DFT results

formula  symmetry  system  functional  remark  result
BaSe2S  P-421m  holes  HSE06+SOC  -  S (600 K, doping 1e+18 cm⁻³) 768 μV/K; S (600 K, doping 1e+19 cm⁻³) 570 μV/K; S (600 K, doping 1e+20 cm⁻³) 377 μV/K; S (600 K, doping 1e+21 cm⁻³) 200 μV/K
SrSnS3  Pnma, #62  n-type carriers  HSE06+SOC  -  S (600 K, doping 1e+18 cm⁻³) -607 μV/K; S (600 K, doping 1e+19 cm⁻³) -410 μV/K; S (600 K, doping 1e+20 cm⁻³) -218 μV/K; S (600 K, doping 1e+21 cm⁻³) -66 μV/K
HfPtSi  Pnma, #62  valence-band holes  HSE06+SOC  -  S (600 K, doping 1e+18 cm⁻³) -13 μV/K; S (600 K, doping 1e+19 cm⁻³) -10 μV/K; S (600 K, doping 1e+20 cm⁻³) 12 μV/K; S (600 K, doping 1e+21 cm⁻³) 71 μV/K
cyclopentadienylzirconium tribromide (ZrC5H5Br3)  P-1, #2  valence-band holes  HSE06+SOC  -  S (600 K, doping 1e+18 cm⁻³) 682 μV/K; S (600 K, doping 1e+19 cm⁻³) 484 μV/K; S (600 K, doping 1e+20 cm⁻³) 288 μV/K; S (600 K, doping 1e+21 cm⁻³) 100 μV/K
BaGeTeO6  P312  holes  HSE06+SOC  -  S (600 K, doping 1e+18 cm⁻³) 835 μV/K; S (600 K, doping 1e+19 cm⁻³) 637 μV/K; S (600 K, doping 1e+20 cm⁻³) 439 μV/K; S (600 K, doping 1e+21 cm⁻³) 241 μV/K
CaSc2Te4  P2/m, #10  valence-band holes  r²SCAN+SOC  The undoped crystal's own electrons and holes change the coefficient by 10 μV/K or more up to 10¹⁸ per cm³ at 300 K, up to 10¹⁹ at 600 K and up to 10²⁰ at 900 K, and the second set's often at heavier doping and lower temperature too. Those values hang on the gap, and on giving electrons and holes the same relaxation time. r2SCAN usually makes a gap too narrow. HSE06 gives these bands a gap of 0.54 eV  S (600 K, doping 1e+18 cm⁻³) 59 μV/K; S (600 K, doping 1e+19 cm⁻³) 191 μV/K; S (600 K, doping 1e+20 cm⁻³) 117 μV/K
Sc2Rh5GaB2  P4/mbm, #127  n-type carriers  r²SCAN+SOC  The undoped crystal's own electrons and holes change the coefficient by 10 μV/K or more up to 10²¹ per cm³ at 300 K, up to 10²¹ at 600 K and up to 10²¹ at 900 K, and the second set's often at heavier doping and lower temperature too. Those values, of which some even have their sign reversed, hang on the overlap, and on giving electrons and holes the same relaxation time. r2SCAN can close a real gap. HSE06 gives these bands no gap  S (600 K, doping 1e+18 cm⁻³) 36 μV/K; S (600 K, doping 1e+19 cm⁻³) 36 μV/K; S (600 K, doping 1e+20 cm⁻³) 36 μV/K; S (600 K, doping 1e+21 cm⁻³) 37 μV/K
Cu2HgSiTe2Se2  C2  electrons  HSE06+SOC  -  S (600 K, doping 1e+18 cm⁻³) -366 μV/K; S (600 K, doping 1e+19 cm⁻³) -207 μV/K; S (600 K, doping 1e+20 cm⁻³) -105 μV/K